When Y₃RuIn₂ in Cmmm, no. 65 is calculated with DFT-r2SCAN, the average Bader volume of Y is 16.7 Å^3, the average Bader volume of Ru is 30.5 Å^3 and the average Bader volume of In is 31.9 Å^3.

We ran r2SCAN+rVV10 on Ba₅SnI₄ in I4/m, no. 87 and found that its average Bader volume of Ba is 31.9 Å^3, its average Bader volume of Sn is 63.6 Å^3 and its average Bader volume of I is 52.3 Å^3.

We ran r2SCAN+rVV10 on C₂₂H₃₀CdCl₂N₁₀O₆S₂ in P1̄, no. 2 and found that its average Bader volume of Cd is 15.6 Å^3, its average Bader volume of C is 9.6 Å^3, its average Bader volume of O is 16.7 Å^3, its average Bader volume of N is 12.0 Å^3, its average Bader volume of H is 5.7 Å^3 and its average Bader volume of S is 27.6 Å^3.

We ran DFT-r2SCAN on Na₁₇Al₅O₁₆ in Cm, no. 8 and found that its average Bader volume of Na is 9.1 Å^3, its average Bader volume of Al is 3.5 Å^3 and its average Bader volume of O is 20.7 Å^3.

When La5Gd3O12 in P1 is calculated with DFT-r2SCAN, the average Bader volume of La is 19.8 Å^3, the average Bader volume of Gd is 15.8 Å^3 and the average Bader volume of O is 16.7 Å^3.

We ran DFT-r2SCAN on CaMnGe₃ in P6₃/mmc, no. 194 and found that its average Bader volume of Ca is 13.4 Å^3, its average Bader volume of Mn is 12.3 Å^3 and its average Bader volume of Ge is 22.4 Å^3.

When Y3InO in P63/mmc is calculated with DFT-r2SCAN, the average Bader volume of Y is 18.6 Å^3, the average Bader volume of In is 43.1 Å^3 and the average Bader volume of O is 12.7 Å^3.

We ran DFT-r2SCAN on MgCo₂B₆ in Immm, no. 71 and found that its average Bader volume of Mg is 5.4 Å^3, its average Bader volume of Co is 9.1 Å^3 and its average Bader volume of B is 8.6 Å^3.